DFT results

RuMo7Se16 [P1] by r2SCAN+rVV10 -> unit-cell volume 496.1 Å³, number of atoms in the cell 24
monoclinic Cu2ZnSnSe4 [#5] by PBEsol+D3(BJ) -> unit-cell volume 361.8 Å³, number of atoms in the cell 16
monoclinic Cu10Te4S13 [#8] by DFT (r2SCAN) -> unit-cell volume 1089 Å³, number of atoms in the cell 54
monoclinic Ba3Cd2Sb4 [#12] by HSE12 -> unit-cell volume 637.3 Å³, number of atoms in the cell 18, volume per atom 35.40 Å³
orthorhombic LaPtPd4 [#65] by DFT (r2SCAN) -> unit-cell volume (12 atoms) 221.4 Å³, volume per atom 18.45 Å³
orthorhombic NbTe5 [#63] by DFT (r2SCAN) -> unit-cell volume (24 atoms) 828.2 Å³, volume per atom 34.51 Å³
orthorhombic VBr2Cl [#63] by r2SCAN+U+rVV10 -> unit-cell volume 430.9 Å³, number of formula units Z 4
monoclinic PbSeO3 [#11] by DFT (r2SCAN) -> unit-cell volume (10 atoms) 159.8 Å³
Zr2InC [R-3m] by DFT (LDA) -> unit-cell volume (hexagonal axes) 210.0 Å³, number of atoms in the cell 12
trigonal Cu2TiBr6 [#147] by DFT (r2SCAN) -> unit-cell volume (9 atoms) 244.6 Å³
NiClI [R3m] by PBE+D3(BJ) -> unit-cell volume (hexagonal axes) 214.3 Å³, number of atoms in the cell 9
tetragonal Co3Sn2Sb [#123] by DFT (PBEsol) -> unit-cell volume (Z = 1) 90.65 Å³
monoclinic VNi3Si4 [#6] by MACE-MPA-0 (machine-learned potential) -> unit-cell volume 100.2 Å³, number of atoms in the cell 8
trigonal CoCu3Sn4 [#164] by r2SCAN+rVV10 -> unit-cell volume (Z = 1) 142.4 Å³
tetragonal V2MoMn [#123] by vdW-DF2 -> unit-cell volume 55.89 Å³, number of atoms in the cell 4
Cd3Mg3S4Te2 [P3m1] by PET-OMat-S (machine-learned potential) -> unit-cell volume 336.2 Å³, number of formula units Z 1, volume per atom 28.02 Å³
suredaite (PbSnS3) by r2SCAN+rVV10 -> unit-cell volume 470.6 Å³, number of atoms in the cell 20
CoNiCu2 [Pmm2] by MACE-MPA-0 (machine-learned potential) -> unit-cell volume 91.27 Å³, number of formula units Z 2
tetragonal Ca2MgGeN [#123] by optB86b-vdW -> unit-cell volume 98.09 Å³, number of formula units Z 1, volume per atom 19.62 Å³
TaAl2 [Cmmm] by DFT (PBEsol) -> unit-cell volume (Z = 4) 189.8 Å³, volume per atom 15.82 Å³
rhombohedral La6MoO12 [#148] by DFT (r2SCAN) -> unit-cell volume (hexagonal axes) 912.0 Å³, number of atoms in the cell 57
hexagonal Sc10RuZn3 [#194] by DFT (r2SCAN) -> unit-cell volume (Z = 2) 591.1 Å³, volume per atom 21.11 Å³
ceria (CeO2) [Fm-3m] by DFT (PBEsol) -> unit-cell volume 157.9 Å³, number of formula units Z 4
orthorhombic CV2 by GFN1-xTB (tight binding) -> unit-cell volume 133.7 Å³, number of formula units Z 4
orthorhombic TiCo [#71] by DFT (r2SCAN) -> unit-cell volume (12 atoms) 156.4 Å³
monoclinic Ge2SeSO6 [#6] by DFT (PBEsol) -> unit-cell volume 155.9 Å³, number of atoms in the cell 10
cubic CsAgBr3 [#221] by DFT (r2SCAN) -> unit-cell volume 159.1 Å³, number of formula units Z 1, volume per atom 31.82 Å³
orthorhombic CuBiO2 [#71] by LAK -> unit-cell volume (Z = 4) 277.8 Å³
monoclinic Na4CdZnSn2 [#12] by DFT (LDA) -> unit-cell volume 397.0 Å³, number of formula units Z 2, volume per atom 24.81 Å³
rhombohedral YTiO3 [#161] by hybrid DFT (HSE06) -> unit-cell volume (hexagonal axes) 358.4 Å³, number of formula units Z 6
hexagonal ZrN [#194] by WC -> unit-cell volume (Z = 2) 47.70 Å³
HoCoBS [P4/nmm] by DFT (PBE) -> unit-cell volume (Z = 2) 116.4 Å³